Calculated properties

Q: What does r2SCAN+rVV10 with HSE06 band edges give for a lanthanum monovacancy in La4N2Se3 (space group C2/c) (Wyckoff site 8f, x = 0.16, y = 0.42, z = 0.57, optimal growth conditions for forming this defect)?
A: The E_f(q = +3, E_F = E_VBM) is 0.49 eV, the E_f(q = +2, E_F = E_VBM) is 1.43 eV, the E_f(q = -1, E_F = E_VBM) is 6.43 eV, the E_f(q = -2, E_F = E_VBM) is 7.59 eV and the E_f(q = -3, E_F = E_VBM) is 8.54 eV.

Q: What does r2SCAN with HSE06 band edges give for a magnesium substitutional on indium in CuInSeS (space group Cc) (under the most favorable growth conditions for the defect)?
A: The E_f(q = 0, E_F = E_VBM) is 0.91 eV and the E_f(q = -1, E_F = E_VBM) is 0.96 eV.

Task: estimate the r2SCAN with HSE06 band edges result for Ga vacancy in Ti2Ni2GaSb (space group I-42d) (in the growth that favours it most) (remark: further charges may be stable).
Answer: E_f(q = +3, E_F = E_VBM) 2.50 eV, E_f(q = +2, E_F = E_VBM) 2.69 eV, E_f(q = +1, E_F = E_VBM) 2.99 eV, E_f(q = 0, E_F = E_VBM) 3.40 eV and E_f(q = -1, E_F = E_VBM) 4.12 eV

Q: What does r2SCAN with HSE06 band edges give for Zr vacancy in MgZrN2 (space group R-3m) (in the growth that favours it most)?
A: The E_f(q = +2, E_F = E_VBM) is 4.82 eV and the E_f(q = -4, E_F = E_VBM) is 10.51 eV.

Q: What does r2SCAN with HSE06 band edges give for a sulfur monovacancy in Ca2P2S6 (space group P21/c) (site 4e, (x, y, z) = (0.27, 0.69, 0.95), μ limit with the lowest defect E_form) (remark: further charges may be stable)?
A: The E_f(q = +2, E_F = E_VBM) is -0.50 eV, the E_f(q = +1, E_F = E_VBM) is -0.01 eV and the E_f(q = 0, E_F = E_VBM) is 0.82 eV.

Task: estimate the r2SCAN with HSE06 band edges result for a vanadium-on-zinc antisite in brannerite-type ZnV2O6 (space group C2/m) (under the most favorable growth conditions for the defect).
Answer: E_f(q = +3, E_F = E_VBM) -5.68 eV, E_f(q = +2, E_F = E_VBM) -4.01 eV, E_f(q = +1, E_F = E_VBM) -2.04 eV and E_f(q = 0, E_F = E_VBM) 0.83 eV

Q: What does r2SCAN+rVV10 with HSE06 band edges give for an indium substitutional on cadmium in HgCd2S3 (space group Cc) (4a site (0.5, 0.08, 0.5), most favorable growth conditions for the defect)?
A: The E_f(q = +1, E_F = E_VBM) is -1.13 eV and the E_f(q = 0, E_F = E_VBM) is 0.38 eV.

Q: What does r2SCAN with HSE06 band edges give for Li on Mg's site in CaMg2As2 (space group P-3m1) (in the growth that favours it most)?
A: The E_f(q = 0, E_F = E_VBM) is 0.64 eV and the E_f(q = -1, E_F = E_VBM) is 0.67 eV.

Q: What does r2SCAN with HSE06 band edges give for a mercury monovacancy in HgCd2O3 (space group R-3m) (equilibrated with the crystal's decomposition phases) (remark: further charges may be stable)?
A: The E_f(q = +2, E_F = E_VBM) is 0.64 eV, the E_f(q = +1, E_F = E_VBM) is 0.99 eV and the E_f(q = -2, E_F = E_VBM) is 5.47 eV.

Q: What does r2SCAN+rVV10 with HSE06 band edges give for a lithium substitutional on magnesium in MgHgCd2Se4 (space group I-42m) (under the most favorable growth conditions for the defect)?
A: The E_f(q = +1, E_F = E_VBM) is 0.54 eV and the E_f(q = -1, E_F = E_VBM) is 1.20 eV.

Q: What does r2SCAN with HSE06 band edges give for a chlorine substitutional on oxygen in Bi4O7 (space group P-1) (Wyckoff position 2i (0.1, 0.68, 0.54), chemical potentials set by the decomposition products) (remark: further charges may be stable)?
A: The E_f(q = +1, E_F = E_VBM) is 0.71 eV and the E_f(q = -1, E_F = E_VBM) is 3.01 eV.

Q: What does r2SCAN with HSE06 band edges give for a lithium substitutional on magnesium in ilmenite MgTiO3 (under the most favorable growth conditions for the defect)?
A: The E_f(q = 0, E_F = E_VBM) is 2.02 eV and the E_f(q = -1, E_F = E_VBM) is 3.00 eV.

Q: What does r2SCAN with HSE06 band edges give for a germanium monovacancy in Ag4HgGe2S7 (space group Cc) (4a site (0.35, 0.33, 0.78), most favorable growth conditions for the defect) (remark: further charges may be stable)?
A: The E_f(q = +2, E_F = E_VBM) is 0.18 eV, the E_f(q = +1, E_F = E_VBM) is 0.67 eV, the E_f(q = 0, E_F = E_VBM) is 1.66 eV, the E_f(q = -1, E_F = E_VBM) is 3.07 eV, the E_f(q = -2, E_F = E_VBM) is 3.73 eV and the E_f(q = -3, E_F = E_VBM) is 5.50 eV.

Q: What does r2SCAN with HSE06 band edges give for a nitrogen substitutional on oxygen in SrGaTaO5 (space group C2/c) (Wyckoff site 8f, x = 0.1, y = 0.2, z = 0.6, optimal growth conditions for forming this defect)?
A: The E_f(q = +3, E_F = E_VBM) is -1.48 eV, the E_f(q = +2, E_F = E_VBM) is -0.39 eV, the E_f(q = 0, E_F = E_VBM) is 2.87 eV and the E_f(q = -1, E_F = E_VBM) is 4.86 eV.

Task: estimate the r2SCAN with HSE06 band edges result for a strontium monovacancy in Sr2GaTaO6 (space group I4/m) (under the most favorable growth conditions for the defect) (remark: further charges may be stable).
Answer: E_f(q = +2, E_F = E_VBM) 3.36 eV, E_f(q = 0, E_F = E_VBM) 4.43 eV, E_f(q = -1, E_F = E_VBM) 4.72 eV and E_f(q = -2, E_F = E_VBM) 5.52 eV

Task: estimate the r2SCAN with HSE06 band edges result for the oxygen self-interstitial in Ca3(BO3)2 (space group R-3c) (under the most favorable growth conditions for the defect).
Answer: E_f(q = +1, E_F = E_VBM) 1.87 eV, E_f(q = 0, E_F = E_VBM) 2.63 eV, E_f(q = -1, E_F = E_VBM) 5.33 eV and E_f(q = -2, E_F = E_VBM) 8.19 eV